Calculated properties

According to r2SCAN+SOC, a PdRhSc2(110) slab in P4/mmm, tetragonal (slab thickness = 11.3 Å) (remark: doubtful: it includes the strain energy of another functional's geometry) has a surface energy σ of 1.44 J/m².
At the r2SCAN+rVV10 level, ordered In0.3Al0.7Sb in C222, orthorhombic shows a formation energy with respect to competing phases of 2 meV per atom.
At the DFT (r2SCAN) level, In2Sc2La in P4/mbm, tetragonal shows a formation energy from the elements of -0.47 eV atom⁻¹.
At the DFT (r2SCAN) level, La12Zn5Sn in Immm shows an average Bader volume per La atom of 31.1 Å^3, an average Bader volume per Zn atom of 28.4 Å^3 and an average Bader volume per Sn atom of 46.6 Å^3.
According to EAM (force field), AgPtW in P4/nmm, tetragonal (ε_biax = -1.2% in the (001) plane) has a frequency of the lowest Γ-point optical mode (negative values denote imaginary frequencies) of 45.82 cm^-1.
According to r2SCAN+rVV10 with HSE06 band edges, Fm-3m SrS(100) on Fm-3m PbS(100) has a VBO (SrS − PbS) of -1.70 eV.
According to r2SCAN+rVV10, the (010) surface of TlIn3O3(OH)5F in Pmn21 has a surface ionisation energy I at the semilocal level of 8.17 eV and a semilocal electron affinity χ = E_vac − E_C of 6.76 eV.
According to hybrid DFT (HSE06), the indium-nitrogen pair (InGe–NGe) in diamond-cubic germanium has an E_bind (In_Ge⁻ + N_Ge⁺ → (In_Ge–N_Ge)⁰, energy released on pairing) of 1.32 eV and an E_bind (In_Ge⁻ + N_Ge⁰ → (In_Ge–N_Ge)⁻, energy released on pairing) of 0.98 eV.
At the DFT (r2SCAN) level, AlRu2Mn2 in I4/mmm, tetragonal shows a G of 93 GPa and a Young's modulus E of 233 GPa.
At the r2SCAN+rVV10 level, Cu11CoIn4S16 in P-4m2 shows a mean atomic volume of 18.9 Å^3/atom.
According to r2SCAN+rVV10, C12H18N8O2 in P-1 has an electron effective mass along a direction 12° from [100] of 3.2 mₑ, an electron effective mass at 10° from the normal to the ab plane of 5.9 mₑ and an effective electron mass at 25° to the b* axis of 37 mₑ.
According to DFT (r2SCAN), Ru4TiCr2MgBa8O24 in P4/mmm, tetragonal has a max. atomic moment of 2.22 μ_B, a magnetisation μ_0M of 0.14 T and a min(E_non-FM) − E_FM of -195 meV per magnetic atom.
According to r2SCAN+rVV10, AuGeTe4 in C2/m has a CIELAB lightness of 91, a CIELAB a* of 1, a b* of 6 and a chroma in the CIE L*a*b* colour space of 6.
At the hybrid DFT (HSE06) level, rutile-type rhodium dioxide shows a calculated band gap in one spin channel of 1.75 eV.
At the PET-OMat-S (machine-learned potential) level, RuAg2Co2 in I4mm, tetragonal (remark: without LO-TO splitting) shows a top zone-centre optical mode of 212 cm^-1.
According to DFT (r2SCAN), PdRh2Mg2Sc5 in P4/mbm, tetragonal has a spectral reflectance R(λ) at 450 nm of 48 %, a spectral reflectance R(λ) at 550 nm of 50 %, a spectral reflectance R(λ) at 633 nm of 57 % and a spectral reflectance R(λ) at 650 nm of 58 %.
At the hybrid DFT (HSE06) level, Zn2Mg2SeTe3 in R3m shows an average electron effective mass of 0.15 mₑ.
At the DFT (r2SCAN) level, Sc3SiTe2 in C2/m, monoclinic shows a V_zz(Si) of 0.04 ×10²¹ V/m² and a η of the EFG at Si of 0.39.
At the DFT (r2SCAN) level, ZnMg11La in C2/m, monoclinic shows a single-crystal elastic constant C44 of 44.0 GPa, a single-crystal elastic constant C55 of 32.3 GPa, a single-crystal elastic constant C66 of 31.0 GPa, a single-crystal elastic constant C15 of 1.1 GPa, a single-crystal elastic constant C25 of -3.4 GPa and a single-crystal elastic constant C35 of 1.0 GPa.
According to r2SCAN + spin-orbit coupling, Mn2Co5SiB2 in P4/mbm has a spin magnetisation of 1.14 T.
According to r2SCAN+rVV10, C20H24N2O6S2 in P-1, triclinic has a per-atom electron population of the occupied C(2p) states of 2.9, a barycentre of the filled part of the C 2p band referenced to the valence band edge E_v of -4.16 eV, a per-atom electron population of the occupied H(1s) states of 0.7, a barycentre of the filled part of the H 1s band referenced to the valence band edge E_v of -4.91 eV, a per-atom electron population of the occupied O(2p) states of 4.7 and a barycentre of the filled part of the O 2p band referenced to the valence band edge E_v of -3.20 eV.
According to DFT (r2SCAN), CrNiRh2 in P4/mmm has a spectral reflectance R(λ) at 450 nm of 72 %, a spectral reflectance R(λ) at 550 nm of 68 %, a spectral reflectance R(λ) at 633 nm of 66 % and a spectral reflectance R(λ) at 650 nm of 65 %.
At the DFT (r2SCAN) level, Ag8Sn3 in C2/m shows a bare conduction-electron plasma energy E_p of 6.04 eV, a smallest eigenvalue of the unscreened plasma frequency tensor of 4.88 eV, a lowest plasmon energy of 9.08 eV, a −ε_1/ε_2 at 633 nm of 0.92, a solar-weighted absorptance of an optically thick sample of 24 % and a visible light transmittance of a 10 nm film of 25 %.
At the SCAN level, MoZrC in P31m, trigonal (same cell size and shape as TiMoC) shows a DOS within ~0.2 eV of E_F of 0.515 states/eV per atom.
At the r2SCAN with HSE06 band edges level, oxygen at the nitrogen position (ON) in ordered In0.25Ga0.75N in Cm, monoclinic (on the 2a site, fractional coordinates 0.43, 0, 0.74) (remark: further charges may be stable) shows an ε(0/+) − E_v of 2.16 eV and a donor ionization energy (0/+) of 0.02 eV.
At the DFT (r2SCAN) level, GaRh9Nb2 in P4/mmm, tetragonal shows a per-atom electron population of the occupied Nb(4d) states of 4.0, a Nb 4d-band center vs. E_F (occupied states) of -3.19 eV, a per-atom electron population of the occupied Rh(4d) states of 8.2, a Rh 4d-band center vs. E_F (occupied states) of -2.86 eV, a per-atom electron population of the occupied Ga(4s) states of 1.2 and a Ga 4s-band center vs. E_F (occupied states) of -6.81 eV.
According to DFT (r2SCAN), RuAuO3 in C2/m, monoclinic has a formation energy from the elements of -0.68 eV atom⁻¹.
At the r2SCAN+U level, Li5Fe2(CO3)2(PO4)2 in P1 shows a minimum carbon–oxygen bond distance d_min of 1.25 Å, a minimum phosphorus–oxygen bond distance d_min of 1.52 Å, a minimum lithium–oxygen bond distance d_min of 1.90 Å and a minimum iron–oxygen bond distance d_min of 1.97 Å.
At the r2SCAN+U level, Ta2Fe2O7 in C2/m, monoclinic shows an absolute local spin moment on Fe including SOC of 3.46 μ_B.
At the r2SCAN+rVV10 level, SrRb2Cl6 in C2/m, monoclinic shows a formation energy from the elements of -2.01 eV atom⁻¹.
At the r2SCAN+rVV10 level, NaAgC5O5·2H2O in Pbcm, orthorhombic shows a minimum hydrogen–oxygen bond distance d_min of 0.97 Å, a minimum carbon–oxygen bond distance d_min of 1.24 Å, a minimum silver–oxygen bond distance d_min of 2.32 Å and a minimum sodium–oxygen bond distance d_min of 2.33 Å.
At the DFT (r2SCAN) level, Zn3PtMg4 in P4/mmm, tetragonal shows a spectral reflectance R(λ) at 450 nm of 80 %, a spectral reflectance R(λ) at 550 nm of 82 %, a spectral reflectance R(λ) at 633 nm of 85 % and a spectral reflectance R(λ) at 650 nm of 84 %.